rhombohedral Ge₅Si₄C (R3m) / r²SCAN / cell volume V (hexagonal axes): 582.9 Å³ / number of formula units Z: 3 / volume per atom: 19.43 Å³
triclinic Mo₉Si (P1̄) / r²SCAN / cell volume V (20 atoms): 305.6 Å³ / volume per atom: 15.28 Å³
Ti2IrGa2 (I4/mmm) / r²SCAN / cell volume V (10 atoms): 155.0 Å³
trigonal Li₂CeCl₆ (P3̄1m) / r²SCAN+rVV10 / cell volume V (Z = 1): 215.1 Å³
tetragonal Pr₂InGe₂ (P4/mbm) / r²SCAN / cell volume V: 254.0 Å³ / number of atoms in the cell: 10
rhombohedral GeHfCSn (R3m) / rev-vdW-DF2 / cell volume V (hexagonal axes, Z = 3): 250.6 Å³ / volume per atom: 20.88 Å³
tetragonal AlGa₄As₅ (I4̄) / PBEsol / cell volume V: 454.7 Å³ / number of formula units Z: 2 / volume per atom: 22.74 Å³
ThAs2 (Pnma) / r²SCAN+rVV10 / cell volume V (Z = 4): 288.0 Å³
Sc2RhAg (Fm-3m) / r²SCAN / cell volume V: 289.8 Å³ / number of formula units Z: 4 / volume per atom: 18.11 Å³
monoclinic CsSrSb₂As₂ (Pm) / r²SCAN / cell volume V (6 atoms): 203.6 Å³
PbGe2C (R3m) / PBEsol / cell volume V (hexagonal axes, Z = 3): 247.7 Å³ / volume per atom: 20.65 Å³
rhombohedral MnAl₂GeO₆ (R3) / PBEsol / cell volume V (hexagonal axes): 280.8 Å³ / number of atoms in the cell: 30
Sr5O4 (I4/m) / r²SCAN / cell volume V (Z = 2): 362.9 Å³
monoclinic W₄S₃Se₂Te₃ (Pm) / optB88-vdW / cell volume V: 283.8 Å³ / number of formula units Z: 1 / volume per atom: 23.65 Å³
tetragonal LiScMg₂Sn₂ (P4̄m2) / r²SCAN / cell volume V (6 atoms): 153.6 Å³
CaY3ScSi3 (P-31m) / r²SCAN / cell volume V: 383.5 Å³ / number of atoms in the cell: 16 / volume per atom: 23.97 Å³
rhombohedral YRhAl₄Ge₂ (R3̄m) / PBEsol / cell volume V (hexagonal axes, Z = 3): 452.5 Å³
tetragonal Ge₅Se₄Te (I4/mmm) / PBEsol / cell volume V: 448.3 Å³ / number of formula units Z: 2
orthorhombic Na₃NiH₅ (Cmcm) / r²SCAN / cell volume V (Z = 4): 415.4 Å³ / volume per atom: 11.54 Å³
tetragonal LuGaO (P4₂/mmc) / r²SCAN / cell volume V: 501.3 Å³ / number of formula units Z: 10 / volume per atom: 16.71 Å³
SbVSe4 (P-6m2) / PBE+D3(BJ) / cell volume V: 133.6 Å³ / number of formula units Z: 1
GaBP2 (P3m1) / HSEsol / cell volume V: 123.7 Å³ / number of formula units Z: 2
AlRhO3 (R3c) / r²SCAN / cell volume V (hexagonal axes): 286.8 Å³ / number of formula units Z: 6
orthorhombic Rb₂(NO₂)Br (Pmc2₁) / HSE06+D3 / cell volume V (Z = 2): 276.1 Å³
FeAlN2 (I-42d) / r²SCAN / cell volume V (Z = 4): 172.6 Å³
orthorhombic NaGe₃P₃ (Pmc2₁) / PBEsol / cell volume V: 311.8 Å³ / number of formula units Z: 2
HfNb2VN4 (P3m1) / MS0 / cell volume V (Z = 1): 82.40 Å³ / volume per atom: 10.30 Å³
NiAu2CuSn2 (Immm) / vdW-DF / cell volume V: 233.1 Å³ / number of atoms in the cell: 12
tetragonal ordered Cs₁.₅Rb₀.₅O (P4̄m2) / optB88-vdW / cell volume V (6 atoms): 177.8 Å³ / volume per atom: 29.64 Å³
SiO2 (P-4m2) / PBE / cell volume V: 313.6 Å³ / number of atoms in the cell: 15
W4B3 (C2/m) / r²SCAN+SOC / cell volume V (Z = 2): 160.9 Å³ / volume per atom: 11.49 Å³
tetragonal ScZr₂Ga₂ (P4/mbm) / PBEsol / cell volume V (10 atoms): 194.4 Å³